DFT results

formula & space group & theory & net magnetization [Bohr magnetons per atom] \\
\hline
BaSn$_{2}$VCl$_{8}$ & P-1, No. 2 & r²SCAN+U+rVV10 & 0.0 \\
V$_{7}$S$_{8}$ & C2, No. 5 & r2SCAN & 0.0 \\